{"compound": "CsSbI4", "space_group": "Cmcm", "method": "r2SCAN, averaged at 300 K", "direction-averaged hole mass [m0]": 0.289}
{"compound": "CsCd4Sb2I3", "space_group": "P-4m2", "method": "r2SCAN+rVV10, averaged at 300 K", "direction-averaged hole mass [m0]": 0.52}
{"compound": "LuAsOI", "space_group": "P-3m1", "method": "r2SCAN, averaged at 300 K", "direction-averaged hole mass [m0]": 1.84}
{"compound": "CaLa2O3Te", "space_group": "C2/m", "method": "r2SCAN, averaged at 300 K", "direction-averaged hole mass [m0]": 0.56}
{"compound": "LiCrTiS4", "space_group": "P2/m", "method": "r2SCAN+rVV10, averaged at 300 K", "direction-averaged hole mass [m0]": 0.56}
{"compound": "BeCN2", "space_group": "Cc", "method": "r2SCAN+rVV10, averaged at 300 K", "direction-averaged hole mass [m0]": 1.61}
{"compound": "Li3CuS2", "space_group": "Ibam", "method": "r2SCAN+rVV10, averaged at 300 K", "direction-averaged hole mass [m0]": 0.99}
{"compound": "LiBiOI2", "space_group": "P4/nmm", "method": "r2SCAN, averaged at 300 K", "direction-averaged hole mass [m0]": 1.04}
{"compound": "FeGaAs2", "space_group": "I-42d", "method": "r2SCAN, averaged at 300 K", "direction-averaged hole mass [m0]": 0.82}
{"compound": "Cd2ZnTeO6", "space_group": "R3", "method": "a calculation of effective masses (r2SCAN on HSE06's structure, without spin-orbit coupling)", "direction-averaged hole mass [m0]": 4.90, "electron DOS mass [m0]": 0.23, "effective electron mass mn* in the direction of lowest mass [m0]": 0.23, "heaviest principal electron mass [m0]": 0.24, "energy separation to the next conduction band at the CBM [eV]": 4.29, "density of states effective mass of holes mdh [m0]": 8.19}
{"compound": "cubic cesium titanium iodide", "method": "r2SCAN+rVV10, averaged at 300 K", "direction-averaged hole mass [m0]": 1.09}
{"compound": "HgAs2O6", "space_group": "P-31m", "method": "r2SCAN+rVV10, averaged at 300 K", "direction-averaged hole mass [m0]": 1.03}
{"compound": "copper tungsten selenide", "space_group": "Pma2", "method": "r2SCAN+D4, averaged at 300 K", "direction-averaged hole mass [m0]": 0.93}
{"compound": "SrCaPb", "space_group": "Pnma", "method": "r2SCAN, averaged at 300 K", "direction-averaged hole mass [m0]": 0.43}
{"compound": "CaGe3Te4", "space_group": "Pm-3m", "method": "r2SCAN+rVV10, averaged at 300 K", "direction-averaged hole mass [m0]": 0.07}
{"compound": "Na2Pb2O3", "space_group": "I213", "method": "r2SCAN, averaged at 300 K", "direction-averaged hole mass [m0]": 0.23}
{"compound": "KFePdO4", "space_group": "P2/m", "method": "r2SCAN, averaged at 300 K", "direction-averaged hole mass [m0]": 1.628}
{"compound": "NaMgBi", "space_group": "P4/nmm", "method": "r2SCAN+rVV10, averaged at 300 K", "direction-averaged hole mass [m0]": 0.37}
{"compound": "aluminum antimonate", "space_group": "P2/c", "method": "a calculation of effective masses (r2SCAN on HSE06's structure, without spin-orbit coupling)", "direction-averaged hole mass [m0]": 2.93, "electron DOS mass [m0]": 0.34, "effective electron mass mn* in the direction of lowest mass [m0]": 0.32, "heaviest principal electron mass [m0]": 0.39, "energy separation to the next conduction band at the CBM [eV]": 2.81, "density of states effective mass of holes mdh [m0]": 7.13}
{"compound": "BaCrSe2", "space_group": "Cmcm", "method": "r2SCAN, averaged at 300 K", "direction-averaged hole mass [m0]": 2.56}
{"compound": "Tl2Ba2O5", "space_group": "Pnma", "method": "r2SCAN, averaged at 300 K", "direction-averaged hole mass [m0]": 0.64}
{"compound": "Sr2ScIn3O8", "space_group": "Pmn21", "method": "r2SCAN, averaged at 300 K", "direction-averaged hole mass [m0]": 5.10}
{"compound": "copper zinc germanium selenide", "space_group": "I-4", "method": "a calculation of effective masses (r2SCAN on HSE06's structure, without spin-orbit coupling)", "direction-averaged hole mass [m0]": 0.67, "electron DOS mass [m0]": 0.08, "effective electron mass mn* in the direction of lowest mass [m0]": 0.08, "heaviest principal electron mass [m0]": 0.09, "energy separation to the next conduction band at the CBM [eV]": 1.64, "density of states effective mass of holes mdh [m0]": 0.88}
{"compound": "Mo2AsTeSe3", "space_group": "P-3m1", "method": "r2SCAN+D4, averaged at 300 K", "direction-averaged hole mass [m0]": 0.70}